Task: estimate the HSE06 + SOC result for holes in CaO2 in C2/c.
Answer: Seebeck coefficient at 300 K (doping 1e+18 per cm³) 734 μV/K, Seebeck coefficient at 300 K (doping 1e+19 per cm³) 536 μV/K, Seebeck coefficient at 300 K (doping 1e+20 per cm³) 339 μV/K and Seebeck coefficient at 300 K (doping 1e+21 per cm³) 154 μV/K

Q: What does HSE06 + SOC give for electrons in AgTaO(SeO3)2 in Cmcm?
A: The Seebeck coefficient at 300 K (doping 1e+18 per cm³) is -638 μV/K, the Seebeck coefficient at 300 K (doping 1e+19 per cm³) is -440 μV/K, the Seebeck coefficient at 300 K (doping 1e+20 per cm³) is -245 μV/K and the Seebeck coefficient at 300 K (doping 1e+21 per cm³) is -68 μV/K.

Task: estimate the r2SCAN + SOC result for conduction-band electrons in αII-vanadyl phosphate (remark: The electrons are so heavy that they may hop rather than move in bands, which the calculation assumes).
Answer: Seebeck coefficient at 300 K (doping 1e+18 per cm³) -736 μV/K, Seebeck coefficient at 300 K (doping 1e+19 per cm³) -538 μV/K, Seebeck coefficient at 300 K (doping 1e+20 per cm³) -342 μV/K and Seebeck coefficient at 300 K (doping 1e+21 per cm³) -164 μV/K

Q: What does r2SCAN + SOC give for holes in Ca$_4$PdO$_6$ in No. 167?
A: The Seebeck coefficient at 300 K (doping 1e+18 per cm³) is 752 μV/K, the Seebeck coefficient at 300 K (doping 1e+19 per cm³) is 554 μV/K, the Seebeck coefficient at 300 K (doping 1e+20 per cm³) is 360 μV/K and the Seebeck coefficient at 300 K (doping 1e+21 per cm³) is 181 μV/K.

Task: estimate the r2SCAN + SOC result for conduction-band electrons in Na$_2$ZnGe in No. 63 (remark: The undoped crystal's own electrons and holes change the coefficient by 10 μV/K or more up to 10²⁰ per cm³ at 300 K, up to 10²⁰ at 600 K and up to 10²⁰ at 900 K, and the second set's often at heavier doping and lower temperature too. Those values hang on the overlap, and on giving electrons and holes the same relaxation time. r2SCAN can close a real gap. HSE06 gives these bands no gap).
Answer: Seebeck coefficient at 300 K (doping 1e+18 per cm³) -35 μV/K, Seebeck coefficient at 300 K (doping 1e+19 per cm³) -37 μV/K, Seebeck coefficient at 300 K (doping 1e+20 per cm³) -52 μV/K and Seebeck coefficient at 300 K (doping 1e+21 per cm³) -34 μV/K

Q: What does r2SCAN + SOC give for holes in CaMg(AsO$_4$)F in No. 15 (remark: The holes are so heavy that they may hop rather than move in bands, which the calculation assumes)?
A: The Seebeck coefficient at 300 K (doping 1e+18 per cm³) is 740 μV/K, the Seebeck coefficient at 300 K (doping 1e+19 per cm³) is 543 μV/K, the Seebeck coefficient at 300 K (doping 1e+20 per cm³) is 349 μV/K and the Seebeck coefficient at 300 K (doping 1e+21 per cm³) is 184 μV/K.

Q: What does HSE06 + SOC give for electrons in SnTaO3 in C2?
A: The Seebeck coefficient at 300 K (doping 1e+18 per cm³) is -114 μV/K, the Seebeck coefficient at 300 K (doping 1e+19 per cm³) is -150 μV/K and the Seebeck coefficient at 300 K (doping 1e+20 per cm³) is -31 μV/K.

Task: estimate the r2SCAN + SOC result for holes in I-Cu2WS4 in I-42m.
Answer: Seebeck coefficient at 300 K (doping 1e+18 per cm³) 612 μV/K, Seebeck coefficient at 300 K (doping 1e+19 per cm³) 416 μV/K, Seebeck coefficient at 300 K (doping 1e+20 per cm³) 234 μV/K and Seebeck coefficient at 300 K (doping 1e+21 per cm³) 90 μV/K